DFT results

According to DFT (r2SCAN), magnesium metaborate in No. 97 has a unit cell volume (Z = 2) of 114.8 Å³. According to MS0, WRu$_{3}$Si$_{2}$ in No. 123 has a volume of the conventional unit cell of 77.95 Å³ and a number of formula units Z of 1. According to r2SCAN+rVV10, KHg2AlS4 in I-42m has a cell volume V (16 atoms) of 382.9 Å³ and a volume per atom of 23.93 Å³. According to BEEF-vdW, half-Heusler ScPtBi has a volume of the unit cell (12 atoms) of 284.3 Å³. According to MACE-MPA-0 (machine-learned potential), zinc(II) selenide in No. 194 has a unit-cell volume (4 atoms) of 77.49 Å³. At the DFT (r2SCAN) level, trigonal cesium nonachlorodibismuthate shows a unit-cell volume of 483.5 Å³ and a number of formula units Z of 1. At the DFT (r2SCAN) level, PuMn$_{2}$ in No. 166 shows a unit-cell volume (hexagonal axes, 18 atoms) of 325.1 Å³ and a volume per atom of 18.06 Å³. At the DFT (PBE) level, Ga$_{3}$AlAs$_{2}$PSb in No. 6 shows a unit cell volume of 391.4 Å³ and a number of formula units Z of 2. According to DFT (r2SCAN), Cu$_{3}$Ag$_{2}$ in No. 129 has a cell volume V of 138.0 Å³, a number of atoms in the cell of 10 and a volume per atom of 13.80 Å³. At the PET-OMat-S (machine-learned potential) level, B$_{5}$PAs$_{2}$Sb$_{2}$ in No. 44 shows a unit cell volume (Z = 2) of 302.2 Å³. According to PET-OMat-S (machine-learned potential), YMnFeSi2 in F222 has a volume of the unit cell of 918.5 Å³, a number of formula units Z of 12 and a volume per atom of 15.31 Å³. According to r2SCAN+rVV10, LiRhSe$_{2}$ in No. 58 has a volume of the unit cell (8 atoms) of 133.7 Å³. According to PET-OMat-S (machine-learned potential), Ni$_{2}$TaAl$_{3}$ in No. 65 has a cell volume (12 atoms) of 166.2 Å³. According to r2SCAN+rVV10, C$_{4}$H$_{12}$AgCsN$_{2}$O$_{8}$S$_{4}$ in No. 15 has a volume of the conventional unit cell (128 atoms) of 1471 Å³ and a volume per atom of 11.49 Å³. According to MACE-MPA-0 (machine-learned potential), MnPt7Si2 in I4/mmm has a unit-cell volume of 309.4 Å³, a number of formula units Z of 2 and a volume per atom of 15.47 Å³. According to DFT (PBE), Ti4CoGe7 in I-4m2 has a conventional cell volume of 378.5 Å³ and a number of atoms in the cell of 24. At the r2SCAN+rVV10 level, Li2Si5B50O18 in P1 shows a volume of the conventional unit cell of 629.2 Å³, a number of formula units Z of 1 and a volume per atom of 8.390 Å³. According to DFT (r2SCAN), Pt$_{8}$Si$_{3}$B in No. 8 has a volume of the unit cell (Z = 2) of 357.4 Å³ and a volume per atom of 14.89 Å³. According to PBEsol+D3(BJ), β-InSe in P63/mmc has a volume of the unit cell of 221.0 Å³ and a number of atoms in the cell of 8. According to DFT (PBEsol), MgP2O6 in P42/mnm has a cell volume (18 atoms) of 145.2 Å³. According to DFT (LDA), CoCuSn$_{8}$ in No. 21 has a volume of the unit cell (20 atoms) of 439.7 Å³. According to DFT (PBE), RuPt$_{2}$NiSi$_{4}$ in No. 6 has a volume of the conventional unit cell (8 atoms) of 114.1 Å³ and a volume per atom of 14.26 Å³. At the DFT (PBEsol) level, Mg$_{6}$Co$_{4}$ZnCdSi$_{4}$ in No. 8 shows a cell volume of 481.9 Å³ and a number of formula units Z of 2. At the DFT (PBEsol) level, LaLuS$_{3}$ in No. 62 shows a unit cell volume of 469.4 Å³ and a number of atoms in the cell of 20. According to DFT (PBEsol), LiInF$_{4}$ in No. 60 has a volume of the unit cell (Z = 4) of 279.5 Å³. According to DFT (LDA), MgBe$_{3}$Ge$_{4}$P$_{8}$ in No. 5 has a volume of the conventional unit cell (32 atoms) of 578.1 Å³ and a volume per atom of 18.07 Å³. According to DFT (PBEsol), RbMgIrCl$_{6}$ in No. 149 has a cell volume of 249.5 Å³, a number of atoms in the cell of 9 and a volume per atom of 27.73 Å³. At the DFT (r2SCAN) level, KLiMg2Bi2 in P4mm shows a unit cell volume of 189.8 Å³ and a number of formula units Z of 1. At the DFT (r2SCAN) level, NaAc2OsO6 in P21/c shows a cell volume V of 281.6 Å³ and a number of atoms in the cell of 20. According to DFT (r2SCAN), rhombohedral Zn4SSeTe2 in R3m has a unit cell volume (hexagonal axes) of 594.7 Å³, a number of atoms in the cell of 24 and a volume per atom of 24.78 Å³. At the DFT (r2SCAN) level, Ir$_{3}$Fe$_{2}$Ni$_{2}$ in No. 63 (remark: doubtful) shows a unit-cell volume of 355.4 Å³ and a number of formula units Z of 4. According to DFT (r2SCAN), TiSiS in I4/mmm has a unit cell volume of 180.0 Å³ and a number of formula units Z of 4.